Computed values

Calculations on In0.75Ga0.25Sb/In0.9375Al0.0625Sb on In0.9375Al0.0625Sb(001) with HSE06 with spin–orbit coupling (remark: a layer has next to no gap) yield a conduction-band offset (In₀.₉₃₇₅Al₀.₀₆₂₅Sb minus In₀.₇₅Ga₀.₂₅Sb) of 0.166 eV, a valence-band offset (In₀.₇₅Ga₀.₂₅Sb minus In₀.₉₃₇₅Al₀.₀₆₂₅Sb) of 0.075 eV, a theoretical band gap Eg of In₀.₇₅Ga₀.₂₅Sb of -0.048 eV and a theoretical band gap Eg of In₀.₉₃₇₅Al₀.₀₆₂₅Sb of 0.193 eV. With r²SCAN+rVV10, we obtain for Pnma IrSi(010) on Fm-3m KH(110) (remark: this method failed a lab check: work of separation) a W_sep of 1.37 J/m^2. Calculations on CuFeNi₂ [I4/mmm, tetragonal] with DFT (r2SCAN) yield a reflectance at a wavelength of 450 nm of 67 %, a reflectance at a wavelength of 550 nm of 66 %, a reflectance at a wavelength of 633 nm of 67 % and a reflectance at a wavelength of 650 nm of 66 %. Calculations on GeLa₂Pt₃ [Pmm2, orthorhombic] with DFT (r2SCAN) yield a hyperbolic bandwidth of 0.00 eV and a mean imaginary part of the interband dielectric function from 800 to 2500 nm of 39. Calculations on AlCuGaZr [Pmmm, orthorhombic] with DFT (r2SCAN) yield a (ρλ)_max (worst transport axis) of 18.0 ×10⁻¹⁶ Ω m². With hybrid DFT (HSE06), we obtain for AuK₃Se₂ [R3̄c, rhombohedral] a theoretical VBM–CBM gap of 3.14 eV. Calculations on AuGe₄Ni₃Y₂ [P4̄m2, tetragonal] with DFT (r2SCAN) yield an average volume of yttrium atoms by Bader partitioning of 15.2 Å^3, an average volume of nickel atoms by Bader partitioning of 14.5 Å^3, an average volume of gold atoms by Bader partitioning of 21.8 Å^3 and an average volume of germanium atoms by Bader partitioning of 17.6 Å^3. With MACE-MPA-0 (machine-learned potential), we obtain for O₄VW [I4₁md, tetragonal] (uniaxial ε_[100] = +3%, ε⊥ = 0) a total energy per atom referenced to zero strain of 9.390 meV per atom and a longitudinal stress in uniaxial tension (+) or compression (−) of 8.127 GPa. With DFT (r2SCAN), we obtain for Tb2Pd2Pb [P4/mbm] (remark: metallic, and in good metals electrons carry most of the heat) a Pugh ratio (K/G) of 2.81, a longitudinal sound velocity vL of 3.51 km/s, a sound velocity vT (shear mode) of 1.72 km/s, a vm of 1.93 km/s, a TD of 204 K and a minimum lattice thermal conductivity of 0.49 W/mK. Calculations on La₃S₆Tl [Cmc2₁, orthorhombic] with r²SCAN+rVV10 yield a Vzz at the Tl nucleus of -15.1 ×10²¹ V/m² and an EFG asymmetry (Tl) of 0.32. Calculations on Sc7N [P63/mmc] with DFT (r2SCAN) yield a volumetric mass density of 3.17 g cm⁻³, an energy above the convex hull of competing phases of 32 meV per atom, a cohesive energy of the solid of 4.64 eV atom⁻¹ and an electronic DOS g(EF) of 0.73 per eV per atom. Calculations on the (110) surface of B₁₂Sc [Fm3̄m, cubic] (top layer a half-occupied layer of ScB₂, then 5 B) with DFT (r2SCAN) yield a scalar surface stress ½ Tr f (positive if tensile) of 3.5 N/m.